formula & space group & functional & remark & result \\
\hline
rhombohedral Fe1 Ho3 O6 & R-3 & DFT-r2SCAN & - & calculated density 8.03 g/cm³; decomposition energy (negative if stable) 36 meV atom⁻¹ \\
orthorhombic Ge2 Lu1 Sc1 & Pmmn & DFT-r2SCAN & - & calculated density 7.57 g/cm³; decomposition energy (negative if stable) 7 meV atom⁻¹; cohesive energy (E_coh) 4.91 eV/atom; DOS at the Fermi level 0.43 per eV per atom \\
SO2F2 & P41212 & r²SCAN+rVV10 & - & calculated density 2.42 g/cm³; decomposition energy (negative if stable) -77 meV atom⁻¹; cohesive energy (E_coh) 3.78 eV/atom \\
orthorhombic As3 Ta5 W1 & Pnnm & DFT-r2SCAN & - & calculated density 14.47 g/cm³; decomposition energy (negative if stable) 130 meV atom⁻¹; cohesive energy (E_coh) 6.61 eV/atom; DOS at the Fermi level 0.50 per eV per atom \\
tetragonal Ca2 F1 P1 & I4_1/amd & DFT-r2SCAN & - & calculated density 2.56 g/cm³; decomposition energy (negative if stable) 169 meV atom⁻¹; cohesive energy (E_coh) 4.37 eV/atom \\
(In2O3)0.587(MgO)0.413 glass & - & r²SCAN+rVV10 & a learned potential made the glass & mass density (ρ) 6.153 g/cm³; Young's modulus (Y) 110.708 GPa; mean cation coordination number 5.413; average bond length d_avg 2.132 Å; formation energy E_f -2.011 eV/atom \\
ZnAl2Zr6N9 & R3m & DFT-r2SCAN & - & calculated density 6.21 g/cm³; cohesive energy (E_coh) 6.44 eV/atom; DOS at the Fermi level 0.197 per eV per atom \\
hexagonal Co1 Ge1 H2 Tb1 & P6_3/mmc & DFT-PBEsol & - & calculated density 8.58 g/cm³; DOS at the Fermi level 0.70 per eV per atom \\
(Nb2O5)0.361(BaO)0.367(SiO2)0.272 glass & - & r²SCAN+rVV10 & a learned potential made the glass & mass density (ρ) 4.417 g/cm³; Young's modulus (Y) 57.759 GPa; mean cation coordination number 5.912; average bond length d_avg 2.237 Å; formation energy E_f -3.044 eV/atom \\
rhombohedral Sn2 Te3 & R-3m & rev-vdW-DF2 & - & calculated density 6.50 g/cm³; decomposition energy (negative if stable) 33 meV atom⁻¹; DOS at the Fermi level 0.50 per eV per atom \\
tetragonal ordered Hf0.5Zr2.5Si2 & P4/m & DFT-r2SCAN & - & calculated density 6.67 g/cm³; decomposition energy (negative if stable) 0 meV atom⁻¹; cohesive energy (E_coh) 6.27 eV/atom; DOS at the Fermi level 0.72 per eV per atom \\
tetragonal Au1 Cu4 Ni2 Pd5 & P4/mmm & DFT-r2SCAN & - & calculated density 11.41 g/cm³; cohesive energy (E_coh) 4.14 eV/atom \\
orthorhombic Ag1 Ca1 In4 & Cmcm & DFT-r2SCAN & - & calculated density 6.79 g/cm³; decomposition energy (negative if stable) 16 meV atom⁻¹; cohesive energy (E_coh) 2.74 eV/atom; DOS at the Fermi level 0.29 per eV per atom \\
orthorhombic Cd1 Pb1 Se3 Sn2 Te1 & Fmmm & DFT-r2SCAN & - & calculated density 6.821 g/cm³; average nearest-neighbour interatomic distance 2.981 Å; unit-cell parameter a 8.568 Å; b lattice parameter 12.26 Å; unit-cell parameter c 17.09 Å \\
trigonal Ga1 Ge1 Sb1 & P-3m1 & r²SCAN+rVV10 & - & calculated density 5.49 g/cm³; decomposition energy (negative if stable) 83 meV atom⁻¹; cohesive energy (E_coh) 3.35 eV/atom; DOS at the Fermi level 0.05 per eV per atom \\
amorphous Si79Al13P8 oxide & - & r²SCAN+rVV10 & a learned potential made the glass & mass density (ρ) 2.331 g/cm³; Young's modulus (Y) 71.625 GPa; mean cation coordination number 4.005; average bond length d_avg 1.629 Å; formation energy E_f -2.926 eV/atom \\